First-principles data

Sb3SeBr7 [P3m1] was studied in r²SCAN+rVV10, where its ⟨V_Bader⟩(Sb) equals 21.0 Å³, its ⟨V_Bader⟩(Se) equals 33.6 Å³ and its ⟨V_Bader⟩(Br) equals 36.7 Å³.

FeCo3Ir4 [I4/mmm] was studied in r2SCAN, where its EFG asymmetry parameter η at the Fe site equals 0.00.

AgPdInF6 [P42nm] was studied in r2SCAN (remark: has imaginary modes), where its min. phonon freq. (imag. as negative) equals -23 cm-1 and its ω_max equals 511 cm-1.

Within r2SCAN, Ag3AlF8 [C222] (+2% uniaxial strain along [100]) is found to have a longest center-to-vertex distance in the F coordination polyhedron of 2.111 Å and an avg. transverse strain εT of -0.580 %.

Within r2SCAN, La5YGe4 [R-3] (remark: the magnetic order is undecided) is found to have a maximum atomic magnetic moment μ_max of 0.08 Bohr magnetons, a saturation magnetic polarisation Js of 0.04 T and an absolute value of the spin polarization at EF of 3 %.

Within r²SCAN+rVV10, Ba3Pd2Te [Cmmm] is found to have a formation enthalpy of -0.94 eV atom⁻¹.

Within r²SCAN+rVV10 with HSE06 band edges, a missing W atom in WMoSe2S2 [P-6m2] (Δμ at the growth limit of lowest defect ΔHf) (remark: further charges may be stable) is found to have an E_form (EF at midgap) of 4.28 eV.

Within r²SCAN with HSE06 band edges, Sn on In's site in hexagonal InGaO3 [P63/mmc] (in the growth that favours it most) is found to have a formation energy E_f of the defect with charge +1 for a Fermi level at the top of the valence band of -3.11 eV and a formation energy E_f of the defect with charge 0 for a Fermi level at the top of the valence band of 0.14 eV.

Within r2SCAN, Zr5S4 [I4/m] is found to have a real part of the dielectric function at 633 nm of -1.3 and an imaginary part of the dielectric function at 633 nm of 13.

Within r²SCAN+U+rVV10, Rb3Mo2Cl9 [P63/mmc] is found to have a calculated smallest valence-to-conduction band separation at the same k-point of 3.56 eV.

IrCo5Ni [I4mm] was studied in PBEsol (remark: without LO-TO splitting), where its highest optical phonon frequency at Γ equals 264 cm-1.

Within PBEsol, Mg2CdZn2Te5 [I-4m2] is found to have an effective mass of electrons of 0.11 m_0.